Calculated properties

We ran HSE on Pb3Sn3S4Se2 in P3m1, #156 and found that its theoretical band gap is 0.43 eV.